{"compound": "CsGdS2 (cesium gadolinium sulfide)", "space_group": "#166", "method": "r2SCAN+rVV10", "mean spins with what they induce (Gd) [μB]": 7}
{"compound": "YNi2Zn3", "space_group": "P6/mmm", "method": "DFT (r2SCAN)", "volume [Å³ per atom]": 15.1}
{"compound": "Pbam Y4C5(100) grown on Fm-3m ZrO2(111)", "method": "r2SCAN+rVV10", "remark": "this method failed a lab check: work of separation", "work of separation [J/m²]": 1.20}
{"compound": "Ba3Al2P4 (barium aluminum phosphide)", "space_group": "#15", "method": "r2SCAN with spin–orbit coupling", "undoped Seebeck coefficient (900 K) [μV/K]": -66}
{"compound": "intermetallic Ni2Cu2Al", "space_group": "#139", "system": "-2% biaxial strain in the (001) plane", "method": "DFT (r2SCAN)", "lowest optical phonon at the zone centre (negative if imaginary) [cm⁻¹]": 158.2}
{"compound": "Ag4ZnF7", "space_group": "C2/m", "method": "hybrid DFT (HSE06)", "theoretical band gap [eV]": 0.00}
{"compound": "intermetallic Fe3Pd", "space_group": "#10", "method": "BEEF-vdW", "remark": "without LO-TO splitting", "top optical phonon [cm⁻¹]": 262}
{"compound": "Ti4Rh3Pt2", "space_group": "C2/m", "method": "DFT (r2SCAN)", "interband ε2 (3 eV)": 25, "interband ε2 (5 eV)": 11}
{"compound": "Mg2Zn3S4Se", "space_group": "#119", "method": "PBE0+SOC", "theoretical smallest direct gap [eV]": 4.088}
{"compound": "intermetallic CaZrRh2", "space_group": "#123", "method": "DFT (r2SCAN)", "mean Bader basin volume (Ca) [Å³]": 13.2, "mean Bader basin volume (Zr) [Å³]": 13.0, "mean Bader basin volume (Rh) [Å³]": 24.6}
{"compound": "CdHgZn6Te8 (cadmium mercury zinc telluride)", "space_group": "#156", "method": "DFT (PBEsol)", "mean electron mass [electron masses]": 0.06}
{"compound": "LaIn0.125Y0.875O3", "space_group": "#62", "system": "statistically disordered mixed crystal", "method": "DFT (r2SCAN)", "energy of formation [eV per atom]": -3.64}
{"compound": "Cd(H2PO3)2·H2O", "space_group": "#2", "method": "r2SCAN+rVV10", "mean Bader basin volume (Cd) [Å³]": 14.6, "mean Bader basin volume (H) [Å³]": 4.0, "mean Bader basin volume (P) [Å³]": 3.8, "mean Bader basin volume (O) [Å³]": 16.5}
{"compound": "Mn2SeTe", "space_group": "#156", "method": "DFT (LDA)", "remark": "not the ground state", "energy of formation [eV per atom]": 0.02}
{"compound": "SrW2O6 (strontium tungsten oxide)", "space_group": "#12", "method": "r2SCAN+U and HSE06", "static permittivity": 13.5}
{"compound": "La2CrC2 (lanthanum chromium carbide)", "space_group": "#12", "method": "DFT (r2SCAN)", "energy of formation [eV per atom]": -0.15}
{"compound": "Li2S (lithium sulfide)", "space_group": "#62", "method": "DD-r2SCANH", "theoretical band gap [eV]": 5.99}
{"compound": "Mg2MnSnO6 (magnesium manganese tin oxide)", "space_group": "#146", "method": "r2SCAN+U+rVV10", "remark": "the magnetic order is undecided", "largest atomic moment [μB]": 2.63, "magnetisation [T]": 0.00, "lead of parallel spins over the best other order [meV per magnetic atom]": 0.0}
{"compound": "intermetallic TmNi3Ga2", "space_group": "#191", "method": "DFT (r2SCAN)", "electrons per atom (filled shells, Ga 4p)": 2.5, "band centre from the Fermi level (filled shells, Ga 4p) [eV]": -3.85}
{"compound": "Bi2O3", "space_group": "P-421c", "experiment": "density 9.14 g/cm³ (β, tetragonal); Bi2O3 (P21/c): cohesive energy 1735.6 kJ/mol (298 K, standard enthalpy of atomisation)", "method": "r2SCAN+rVV10", "density [g/cm³]": 9.20, "energy above competing phases [meV/atom]": 15, "cohesive energy [eV/atom]": 4.03}
{"compound": "BaLaGaO4", "space_group": "P212121", "system": "holes", "method": "r2SCAN with spin–orbit coupling", "Seebeck coefficient at 300 K (doping 1e+18 per cm³) [μV/K]": 670, "Seebeck coefficient at 300 K (doping 1e+19 per cm³) [μV/K]": 472, "Seebeck coefficient at 300 K (doping 1e+20 per cm³) [μV/K]": 284, "Seebeck coefficient at 300 K (doping 1e+21 per cm³) [μV/K]": 130}
{"compound": "K2NiF4-type Ba2ZrO4", "method": "r2SCAN+D3(BJ)", "lowest optical phonon at the zone centre (negative if imaginary) [cm⁻¹]": 85.16, "mean electronic relative permittivity": 4.161, "long-wavelength refractive index (mean over directions)": 2.040, "birefringence (extraordinary less ordinary index)": 0.034}
{"compound": "θ-alumina", "space_group": "#12", "system": "missing Al atom", "method": "hybrid DFT (HSE06)", "remark": "another spin is within 0.1 eV", "net spin moment (charge 0) [μB]": 3}
{"compound": "MgC2S2O6F6 (magnesium triflate)", "space_group": "#148", "method": "hybrid DFT (HSE06)", "electronic permittivity": 2.08, "refractive index": 1.44, "birefringence": 0.011, "reflectance below the gap": 0.033, "electronic polarisability [Å³ per formula unit]": 13.5}
{"compound": "La2Ru2Al", "space_group": "C2/c", "method": "DFT (r2SCAN)", "elastic constant (C44) [GPa]": 32.8, "elastic constant (C55) [GPa]": 35.4, "elastic constant (C66) [GPa]": 31.3, "elastic constant (C15) [GPa]": -2.9, "elastic constant (C25) [GPa]": 11.7, "elastic constant (C35) [GPa]": 9.3}
{"compound": "VRuAgZn", "space_group": "F-43m", "method": "DFT (PBEsol)", "volume [Å³ per atom]": 14.0}
{"compound": "Sn2GeSeTe2", "space_group": "P3m1", "method": "DFT (r2SCAN)", "energy of formation [eV per atom]": -0.22}
{"compound": "AsPO5(010) surface", "space_group": "#19", "method": "DFT (r2SCAN)", "surface ionization energy [eV]": 9.47}
{"compound": "P4/mmm SrNb4O6(001) grown on Fm-3m Al(100), lattice match 2", "method": "r2SCAN+rVV10", "work of separation [J/m²]": 1.31, "shortest distance across [Å]": 2.80, "contact potential [eV]": -1.42}
{"compound": "LiSr2Ge3 (lithium strontium germanide)", "space_group": "#69", "system": "hole transport", "method": "HSE06 with spin–orbit coupling", "Seebeck coefficient at 900 K (doping 1e+18 per cm³) [μV/K]": -22, "Seebeck coefficient at 900 K (doping 1e+19 per cm³) [μV/K]": -22, "Seebeck coefficient at 900 K (doping 1e+20 per cm³) [μV/K]": -19, "Seebeck coefficient at 900 K (doping 1e+21 per cm³) [μV/K]": 6}
{"compound": "Sr2PbV2O8 (strontium lead vanadium oxide)", "space_group": "#160", "method": "r2SCAN shifted to the HSE06 gap", "refractive index at 589 nm (across c)": 2.15, "refractive index at 589 nm (along c)": 2.18}
{"compound": "intermetallic W5RuPt4", "space_group": "#123", "method": "DFT (r2SCAN)", "unscreened plasma energy of free electrons [eV]": 5.39, "least unscreened plasma energy over polarisations [eV]": 3.19, "lowest plasmon [eV]": 14.24, "sunlight absorbed by an opaque piece [%]": 35, "daylight through a 10 nm film [%]": 13, "width of hyperbolic range [eV]": 0.00}